Calculated properties

Formula, Space group, System, Method, Remark, Result
orthorhombic ZrGeTeSe3, Cmc21, n-type conduction, HSE06+SOC, -, highest power factor over relaxation time (300 K) 7.9 ×10¹⁰ W/(m K² s); highest power factor over relaxation time (600 K) 20 ×10¹⁰ W/(m K² s); highest power factor over relaxation time (900 K) 30 ×10¹⁰ W/(m K² s)
orthorhombic BaCaSn, Pnma, valence-band holes, HSE06+SOC, -, highest power factor over relaxation time (300 K) 8.5 ×10¹⁰ W/(m K² s); highest power factor over relaxation time (600 K) 15 ×10¹⁰ W/(m K² s); highest power factor over relaxation time (900 K) 22 ×10¹⁰ W/(m K² s)
MgHg4Se5, I-4m2, holes, r2SCAN+SOC, "The undoped crystal's own electrons and holes change the coefficient by 10 μV/K or more up to 10¹⁹ per cm³ at 300 K, up to 10²⁰ at 600 K and up to 10²⁰ at 900 K, and the second set's often at heavier doping and lower temperature too. Those values, of which some even have their sign reversed, hang on the gap, and on giving electrons and holes the same relaxation time. r2SCAN can close a real gap. HSE06 gives these bands a gap of 0.32 eV", highest power factor over relaxation time (300 K) 4.8 ×10¹⁰ W/(m K² s); highest power factor over relaxation time (600 K) 16 ×10¹⁰ W/(m K² s); highest power factor over relaxation time (900 K) 32 ×10¹⁰ W/(m K² s)
lunar caustic phase II, -, valence-band holes, r2SCAN+SOC, -, highest power factor over relaxation time (300 K) 5.3 ×10¹⁰ W/(m K² s); highest power factor over relaxation time (600 K) 7.3 ×10¹⁰ W/(m K² s)
monoclinic Hf3SnO8, P2, n-type conduction, r2SCAN+SOC, -, "highest power factor over relaxation time (with a coefficient of at least 100 microvolt per K, 600 K) 14 ×10¹⁰ W/(m K² s)"
monoclinic Cu2HgSnTe2S2, C2, n-type conduction, HSE06+SOC, -, highest power factor over relaxation time (300 K) 3.4 ×10¹⁰ W/(m K² s); highest power factor over relaxation time (600 K) 12 ×10¹⁰ W/(m K² s); highest power factor over relaxation time (900 K) 22 ×10¹⁰ W/(m K² s)
monoclinic Li5NbO5, C2/c, n-type conduction, HSE06+SOC, -, highest power factor over relaxation time (300 K) 3.4 ×10¹⁰ W/(m K² s); highest power factor over relaxation time (600 K) 8.6 ×10¹⁰ W/(m K² s); highest power factor over relaxation time (900 K) 14 ×10¹⁰ W/(m K² s)
Cs2SnI6, Fm-3m, electrons, HSE06+SOC, -, highest power factor over relaxation time (300 K) 2.0 ×10¹⁰ W/(m K² s); highest power factor over relaxation time (600 K) 5.5 ×10¹⁰ W/(m K² s); highest power factor over relaxation time (900 K) 9.8 ×10¹⁰ W/(m K² s)